Calculated properties

Within r²SCAN+DMFT at 600 K with a fixed double counting, paramagnetic, PdVSe₄ in P3̄m1 (double counting: fixed, bands: r2scan, kelvin: 600) is found to have a DMFT gap in the paramagnetic phase of 0.0 eV, a maximum persistent local moment μ_loc (one Cartesian component, paramagnetic DMFT) of 1.07 Bohr magnetons and a largest unscreened (instantaneous) local moment along one axis within DMFT of 1.99 Bohr magnetons.